DFT results

PET-MAD-S 1.6 (machine-learned potential) gives tungsten molybdenum oxide (W3MoO12) (No. 75) a unit-cell volume of 218.1 Å³ and a number of atoms in the cell of 16.
DFT-PBE predicts that intermetallic MoAg (No. 65) has a volume of the unit cell (4 atoms) of 66.33 Å³.
DFT-PBEsol predicts that magnesium zinc oxide (Mg2ZnO3) (No. 63) has a conventional cell volume of 267.5 Å³ and a number of formula units Z of 4.
DFT-PBEsol predicts that intermetallic Al3Sn (No. 139) has a cell volume V of 151.9 Å³ and a number of atoms in the cell of 8.
DFT (r2SCAN) predicts that tungsten manganese boride (W5MnB18) (No. 156) has a unit cell volume of 216.2 Å³, a number of atoms in the cell of 24 and a volume per atom of 9.010 Å³.
DFT-PBE gives copper cadmium tin oxide (CuCdSn2O4) (No. 38) a cell volume V of 256.3 Å³, a number of formula units Z of 2 and a volume per atom of 16.02 Å³.
hybrid DFT (HSE06) gives Cu2ZnSiS4 (Pmn21) a volume of the unit cell (16 atoms) of 292.5 Å³.
PET-OMAD-S (machine-learned potential) predicts that BaMgTe4 (P21/c) has a volume of the unit cell of 409.5 Å³, a number of atoms in the cell of 12 and a volume per atom of 34.13 Å³.
PET-OMAD-S (machine-learned potential) predicts that cadmium mercury zinc selenide (Cd2Hg2ZnSe5) (No. 8) has a unit cell volume of 542.1 Å³ and a number of formula units Z of 2.
DFT-PBEsol predicts that intermetallic W2Rh3Co3 (No. 38) has a volume of the unit cell (Z = 2) of 202.5 Å³.
DFT-PBEsol gives intermetallic Co6Zn3Sn2Pb (No. 71) a cell volume V (Z = 2) of 315.9 Å³ and a volume per atom of 13.16 Å³.
PET-OMAD-S (machine-learned potential) gives anatase titanium dioxide (No. 141) a unit cell volume of 135.6 Å³ and a number of atoms in the cell of 12.
r2SCANh predicts that CrVO4-type indium phosphate has a cell volume (24 atoms) of 289.7 Å³.
r2SCAN+U predicts that LaGd2CuO6 (P-1) has a unit cell volume (10 atoms) of 137.4 Å³ and a volume per atom of 13.74 Å³.
DFT (LDA) gives intermetallic MgTaRh2 (No. 123) a unit cell volume (Z = 1) of 59.44 Å³ and a volume per atom of 14.86 Å³.
GFN1-xTB (tight binding) gives Ga5AlP2As4 (No. 146) a cell volume V (hexagonal axes, Z = 3) of 830.6 Å³.
DFT-PBEsol gives Mo4Al3SiGe4 (No. 44) a cell volume (Z = 2) of 351.3 Å³.
PET-OMat-S (machine-learned potential) predicts that intermetallic Nb2Mo4CuPt (No. 47) has a unit cell volume (8 atoms) of 127.5 Å³.
DFT (r2SCAN) gives intermetallic Ca2Ni3Cu (No. 166) a unit cell volume (hexagonal axes) of 277.6 Å³ and a number of formula units Z of 3.
DFT (r2SCAN) predicts that Sr2AuGa3 (P-6m2) has a unit-cell volume (6 atoms) of 153.0 Å³ and a volume per atom of 25.51 Å³.
PET-OMat-S (machine-learned potential) gives Ga4AlPAs4 (No. 44) a unit cell volume of 462.8 Å³ and a number of formula units Z of 2.
DFT (r2SCAN) predicts that Mn2GaC MAX phase (No. 194) has a unit cell volume of 90.32 Å³ and a number of formula units Z of 2.
DFT (LDA) gives YPdGa2Al4 (P4/mmm) a unit cell volume (8 atoms) of 140.3 Å³.
MACE-MPA-0 (machine-learned potential) predicts that Ba4Co2Ag2CN (No. 139) has a cell volume V (Z = 2) of 502.0 Å³ and a volume per atom of 25.10 Å³.
DFT (r2SCAN) gives In4PAsSb2 (Amm2) a volume of the conventional unit cell (16 atoms) of 496.5 Å³ and a volume per atom of 31.03 Å³.
PET-OMAD-S+D3(BJ) (machine-learned potential) gives silicon disulfide (No. 137) a volume of the conventional unit cell (6 atoms) of 115.8 Å³.
DFT (r2SCAN) gives Cs3LiCd2F9 (P-3m1) a conventional cell volume (15 atoms) of 252.3 Å³.
r2SCAN+rVV10 gives GaTiAsO6 (No. 163) a unit cell volume (Z = 2) of 168.7 Å³ and a volume per atom of 9.370 Å³.
PET-OMat-S (machine-learned potential) predicts that magnesium scandium germanide (MgScGe2) (No. 38) has a unit cell volume of 156.1 Å³, a number of atoms in the cell of 8 and a volume per atom of 19.52 Å³.
DFT (r2SCAN) gives SrScO (P4/nmm) a cell volume V (Z = 6) of 503.8 Å³.
LAK gives K2EuGeSe5 (P21/c) a conventional cell volume (Z = 4) of 1089 Å³.
r2SCAN+U predicts that magnesium cadmium neptunium oxide (MgCd2NpO6) (No. 14) has a unit cell volume (Z = 2) of 246.4 Å³ and a volume per atom of 12.32 Å³.